Computed values

ScRh2Cd [Fm-3m]
functional: r2SCAN
total magnetic moment per atom: 0.0 μ_B/atom

GdCuHg22Cd8S32 [P-42m]
functional: r²SCAN+rVV10
remark: the magnetic order is undecided
total magnetic moment per atom: 0.1 μ_B/atom

CuAlTeSe [Cc, No. 9]
functional: HSE06
total magnetic moment per atom: 0.0 μ_B/atom

LuScAl$_{2}$O$_{6}$ [P2$_{1}$/m, No. 11]
functional: HSE06
total magnetic moment per atom: 0.0 μ_B/atom